{"compound": "CoC4N2H8O4", "space_group": "C2/m", "method": "r2SCAN+rVV10", "conventional cell volume (38 atoms) [Å³]": 320.8, "volume per atom [Å³]": 8.442}
{"compound": "rutile-type TaO2", "method": "r2SCAN", "cell volume [Å³]": 70.26, "number of atoms in the cell": 6, "volume per atom [Å³]": 11.71}
{"compound": "Mn2BiSe", "space_group": "C2/m", "method": "r2SCAN", "unit cell volume [Å³]": 178.9, "number of formula units Z": 2}
{"compound": "Cd2MnGeO5", "space_group": "P4/nmm", "method": "PBE+U", "conventional cell volume (18 atoms) [Å³]": 247.5}
{"compound": "HfCuSiAs", "space_group": "P4/nmm", "method": "r2SCAN", "conventional cell volume [Å³]": 127.0, "number of atoms in the cell": 8}
{"compound": "MgCdSi2As4", "space_group": "I-4", "method": "r2SCAN", "volume of the conventional unit cell [Å³]": 378.4, "number of formula units Z": 2}
{"compound": "InAl2As3", "space_group": "Imm2", "method": "SevenNet-0+D3(BJ) (machine-learned potential)", "unit cell volume (Z = 2) [Å³]": 293.7}
{"compound": "ScZr2Rh3", "space_group": "P4/mmm", "method": "r2SCAN", "unit cell volume [Å³]": 104.0, "number of atoms in the cell": 6, "volume per atom [Å³]": 17.33}
{"compound": "Nb2VCo9", "space_group": "P4/mmm", "method": "r2SCAN", "unit cell volume (Z = 1) [Å³]": 138.6}
{"compound": "TaSi5C6", "space_group": "P3m1", "method": "PBEsol", "cell volume V (12 atoms) [Å³]": 131.4, "volume per atom [Å³]": 10.95}
{"compound": "Ca2MnVO6", "space_group": "P-1", "method": "r2SCAN+U", "volume of the unit cell [Å³]": 217.2, "number of formula units Z": 2}
{"compound": "TiW2TaSi4", "space_group": "Pmm2", "method": "PET-OMat-S (machine-learned potential)", "unit cell volume [Å³]": 122.1, "number of atoms in the cell": 8}
{"compound": "LiCaSb", "space_group": "Pnma", "method": "r2SCANh", "cell volume V [Å³]": 294.6, "number of formula units Z": 4, "volume per atom [Å³]": 24.55}
{"compound": "In2Al3P5", "space_group": "Imm2", "method": "PBEsol", "unit cell volume [Å³]": 445.0, "number of atoms in the cell": 20, "volume per atom [Å³]": 22.25}
{"compound": "Fe4Ni15Al", "space_group": "P4/mmm", "method": "r2SCAN", "volume of the conventional unit cell [Å³]": 217.6, "number of formula units Z": 1, "volume per atom [Å³]": 10.88}
{"compound": "LiZrPd6", "space_group": "P4/mmm", "method": "r2SCAN", "unit cell volume [Å³]": 122.2, "number of formula units Z": 1, "volume per atom [Å³]": 15.28}